First-principles data

- K2CdPbO4 [P2/m], neutral K vacancy (site 2 of 2), 32-atom cell: MS0 calculated maximum bandgap in the neighbourhood of the Fermi energy 0.958 eV, calculated energy of the lowest unoccupied state relative to the highest occupied state 0.000 eV